DFT results

compound	space group	system	theory	remark	result
4H-SiC	P63mc, no. 186	Cr-for-C substitution (CrC), 2a (0, 0, 0.19), allowed μi giving the lowest defect ΔHf	r2SCAN with HSE06 band edges	further charges may be stable	formation energy with Fermi level at valence band top (charge +3) 3.64 eV; formation energy with Fermi level at valence band top (charge +2) 3.93 eV; formation energy with Fermi level at valence band top (charge +1) 4.66 eV; formation energy with Fermi level at valence band top (charge 0) 6.80 eV; formation energy with Fermi level at valence band top (charge -1) 9.70 eV; formation energy with Fermi level at valence band top (charge -2) 13.15 eV
TiSn3O8	Immm, no. 71	O vacancy (VO), 8m site (0.24, 0, 0.19), most favorable growth conditions for the defect	r2SCAN with HSE06 band edges	further charges may be stable	formation energy with Fermi level at valence band top (charge +2) -3.39 eV; formation energy with Fermi level at valence band top (charge +1) -0.66 eV; formation energy with Fermi level at valence band top (charge 0) 1.71 eV
C7H7NO6Sr	P-1, no. 2	C vacancy (VC), 2i site at (0.18, 0.68, 0.91), in equilibrium with the host's decomposition products	r2SCAN+rVV10 with HSE06 band edges	-	formation energy with Fermi level at valence band top (charge +1) -0.40 eV; formation energy with Fermi level at valence band top (charge 0) 1.16 eV
Hf3SnO8	P2, no. 3	Sb-for-Sn substitution (SbSn), growth conditions most conducive to defect formation	r2SCAN with HSE06 band edges	-	formation energy with Fermi level at valence band top (charge +1) -3.29 eV; formation energy with Fermi level at valence band top (charge -1) 4.43 eV
Ag2Ti4O9	C2/m, no. 12	O self-interstitial (O_{i}), assuming phase equilibrium with the bulk decomposition products	r2SCAN with HSE06 band edges	further charges may be stable	formation energy with Fermi level at valence band top (charge +1) 0.23 eV; formation energy with Fermi level at valence band top (charge 0) 1.03 eV; formation energy with Fermi level at valence band top (charge -2) 3.42 eV
Ag2BeSnSe4	I-4	Be vacancy, in the growth that favours it most	r2SCAN+rVV10 with HSE06 band edges	further charges may be stable	formation energy with Fermi level at valence band top (charge +1) 1.37 eV; formation energy with Fermi level at valence band top (charge -2) 2.24 eV
Cd2SnSiP4	I-4, no. 82	Sn on the Si site (SnSi), growth conditions most conducive to defect formation	r2SCAN with HSE06 band edges	-	formation energy with Fermi level at valence band top (charge +2) 0.70 eV; formation energy with Fermi level at valence band top (charge +1) 0.41 eV; formation energy with Fermi level at valence band top (charge 0) 0.19 eV
CaSe2O5	Pbca, no. 61	F-for-O substitution (FO), 8c position, (x, y, z) = (0.1, 0.52, 0.18), growth chemical potentials minimizing the defect's E_form	r2SCAN with HSE06 band edges	further charges may be stable	formation energy with Fermi level at valence band top (charge +1) -0.89 eV; formation energy with Fermi level at valence band top (charge 0) 1.34 eV; formation energy with Fermi level at valence band top (charge -1) 4.19 eV
CdS	P63mc, no. 186	P-for-S substitution (PS), 2b site (1/3, 2/3, 0.96), under the growth conditions most favorable for the defect	r2SCAN+rVV10 with HSE06 band edges	-	formation energy with Fermi level at valence band top (charge +2) 0.78 eV; formation energy with Fermi level at valence band top (charge +1) 0.95 eV; formation energy with Fermi level at valence band top (charge 0) 1.25 eV; formation energy with Fermi level at valence band top (charge -1) 2.28 eV
zincite (ZnO)	-	vanadium-for-Zn substitution, growth conditions most conducive to defect formation	r2SCAN with HSE06 band edges	further charges may be stable	formation energy with Fermi level at valence band top (charge +3) -4.38 eV; formation energy with Fermi level at valence band top (charge +2) -3.36 eV
La2SnS5	Pbam, no. 55	Sn self-interstitial (Sn_{i}), growth conditions most conducive to defect formation	r2SCAN with HSE06 band edges	further charges may be stable	formation energy with Fermi level at valence band top (charge +4) 0.24 eV; formation energy with Fermi level at valence band top (charge +3) 0.22 eV; formation energy with Fermi level at valence band top (charge +2) 0.16 eV; formation energy with Fermi level at valence band top (charge +1) 0.74 eV; formation energy with Fermi level at valence band top (charge 0) 1.32 eV
La2Cu2O2TeS	P4mm, no. 99	Pr-for-La substitution (PrLa), 1b site (0.5, 0.5, 0.27), under growth conditions most favorable to the defect	r2SCAN with HSE06 band edges	-	formation energy with Fermi level at valence band top (charge 0) 0.07 eV
Zn3In2Se6	R3	Al on Zn's site, in the growth that favours it most	r2SCAN+rVV10 with HSE06 band edges	-	formation energy with Fermi level at valence band top (charge +1) -1.10 eV; formation energy with Fermi level at valence band top (charge 0) 0.76 eV; formation energy with Fermi level at valence band top (charge -1) 3.35 eV
MgTi2O2(PO4)2	P21/c, no. 14	Al-for-Ti substitution (AlTi), growth conditions most conducive to defect formation	r2SCAN with HSE06 band edges	-	formation energy with Fermi level at valence band top (charge +2) 0.87 eV; formation energy with Fermi level at valence band top (charge -1) 3.48 eV
LaV3O9	P21/m, no. 11	interstitial H atom (H_{i}), growth conditions most conducive to defect formation	r2SCAN with HSE06 band edges	-	formation energy with Fermi level at valence band top (charge +1) -2.14 eV; formation energy with Fermi level at valence band top (charge 0) 0.30 eV
Au3ScO6	P-1, no. 2	Au vacancy (VAu), defect on 1e at 0.5, 0.5, 0, at the chemical potentials of the phases the host would decompose to	r2SCAN with HSE06 band edges	further charges may be stable	formation energy with Fermi level at valence band top (charge +1) 2.92 eV; formation energy with Fermi level at valence band top (charge -1) 4.96 eV; formation energy with Fermi level at valence band top (charge -3) 8.01 eV